{"compound": "MgHgO2", "space_group": "R-3m", "system": "O vacancy", "method": "r²SCAN with HSE06 band edges", "remark": "further charges may be stable", "number of unpaired electrons in the +2 charge state": 0.00, "number of unpaired electrons in the +1 charge state": 1, "number of unpaired electrons in the 0 charge state": 0.00}
{"compound": "RuRhCuSi", "space_group": "F-43m, #216", "method": "DFT (r2SCAN)", "mean atoms-in-molecules (AIM) basin volume for Ru [Å^3]": 15.0, "mean atoms-in-molecules (AIM) basin volume for Rh [Å^3]": 14.9, "mean atoms-in-molecules (AIM) basin volume for Cu [Å^3]": 9.5, "mean atoms-in-molecules (AIM) basin volume for Si [Å^3]": 10.3}